[PET-OMat-S+D3(BJ) (machine-learned potential)] caesium sodium bismuth chloride [Fm-3m]: cell volume = 1284 Å³, number of atoms in the cell = 40
[HSE] AlInZnZr [Pmmm]: unit cell volume = 73.71 Å³, number of atoms in the cell = 4